Calculated properties

r2SCAN+rVV10 gives In3BiSe (space group #11) an imaginary part of the interband dielectric function at 3 eV of 20 and an imaginary part of the interband dielectric function at 5 eV of 5.7.
SevenNet-l3i5 (machine-learned potential) predicts that CrCdAlF6 (space group #149) (remark: doubtful: it relaxed to a cell whose proportions differ from the given one's by over 8%) has a lowest zone-center optical phonon frequency (negative if imaginary) of 24.30 cm-1.